compound; space group; case; theory; result
CsLiWO4; No. 20; -; r²SCAN; "self-trapping energy of the electron polaron 1.09 eV; self-trapped electron level depth 2.76 eV; depth of the self-trapped electron level on W 2.76 eV"
Ag2HgO2; No. 15; -; r²SCAN; magnetic moment per atom 0.00 μB per atom
YMn4B4; P42/nmc; -; r²SCAN; "density ρ 6.05 g/cm³; decomposition energy (negative if stable) 135 meV/atom; energy of cohesion 4.96 eV/atom; DOS(E_F) 0.45 per eV per atom"
Sr2FeTaO6; No. 14; -; r2SCAN+U; "density ρ 6.73 g/cm³; decomposition energy (negative if stable) -48 meV/atom"
Sc2Zr4Ru3Pd3; No. 164; -; r²SCAN; "plasma energy (minimum over polarisation directions) 4.14 eV; avg. imaginary dielectric constant from band-to-band transitions (800–2500 nm) 32.1"
HgSbS3; No. 2; isolated sheet, 1 ML; PBE+D3(BJ); cleaving energy 0.34 J m⁻²
SrTiO3; No. 167; -; r²SCAN; decomposition energy (negative if stable) -47 meV/atom
Cs2Te3; Cmc21; -; HSE; theoretical band gap E_g 1.16 eV